r²SCAN+U run on Li₃FeO₂F₂ (P2/c, monoclinic) finished: nearest neighbours (Fe–O) = 1.95 Å, nearest neighbours (Li–F) = 2.02 Å, nearest neighbours (Li–O) = 2.03 Å
r2SCAN run on Sc₆Ir₅Sn (Immm, orthorhombic) finished: calculated band gap with spin-orbit coupling = 0.00 eV
r2SCAN run on BaSr₂Ga₂Al₃ (P6₃/mmc, hexagonal) finished: electrons per atom (filled shells, Al 3p) = 2.4, band centre from the Fermi level (filled shells, Al 3p) = -2.74 eV
HSE06+BSE run on Sr₂AgO₂I (R-3m, rhombohedral) finished: binding energy of the lowest direct exciton = 0.792 eV, energy of the lowest bright exciton = 3.314 eV, reflectance at 589 nm = 14.59 %, refractive index at 589 nm = 2.236